tetragonal W₃Nb₂ (space group I4/mmm, #139) was studied in PET-MAD-S 1.6 (machine-learned potential), where its volume of the unit cell (Z = 2) equals 168.0 Å³.
Within EAM (force field), AgCu2 (space group P3112) is found to have a unit-cell volume (9 atoms) of 124.5 Å³ and a volume per atom of 13.83 Å³.
InGa3As4 (space group P-43m) was studied in GFN1-xTB (tight binding), where its volume of the unit cell equals 194.4 Å³, its number of formula units Z equals 1 and its volume per atom equals 24.30 Å³.
Within HSE06+D3, β-silver orthomolybdate (remark: D3 may have made this false) is found to have a cell volume (Z = 8) of 793.5 Å³.
Within rev-vdW-DF2, orthorhombic Al₃B₅N₈ (space group Pmm2, #25) is found to have a unit-cell volume (Z = 1) of 165.4 Å³ and a volume per atom of 10.34 Å³.
cubic GaRu₃ (space group Pm3̄m, #221) was studied in SevenNet-0 (machine-learned potential), where its volume of the conventional unit cell equals 55.83 Å³ and its number of atoms in the cell equals 4.
rhombohedral Al₂Cd₄CuIr (space group R3m, #160) was studied in SevenNet-l3i5 (machine-learned potential), where its cell volume (hexagonal axes, 24 atoms) equals 471.7 Å³ and its volume per atom equals 19.65 Å³.
monoclinic Zr₂HfCo₆Si₆ (space group C2/m, #12) was studied in GGA-PBEsol, where its unit cell volume equals 395.0 Å³ and its number of formula units Z equals 2.